First-principles data

Task: estimate the r²SCAN result for AgAuCa (space group Pnma).
Answer: number of electrons in occupied 4d states per Ag atom 9.9, band center ε_4d − EF of occupied Ag states -4.79 eV, number of electrons in occupied 5d states per Au atom 9.8 and band center ε_5d − EF of occupied Au states -4.75 eV

Q: What does PBEsol+DMFT give for FePd2Rh (space group I-4m2)?
A: The calculated band-gap energy is 0.0 eV.

Task: estimate the HSE result for monoclinic Ag2CO3.
Answer: calculated band-gap energy 1.9 eV
In experiments on it, the band gap is 2.5 eV (monoclinic).

Task: estimate the r²SCAN result for Ni2Zn3 (space group R-3m).
Answer: reflectance at 450 nm 40 %, reflectance at 550 nm 51 %, reflectance at 633 nm 57 % and reflectance at 650 nm 58 %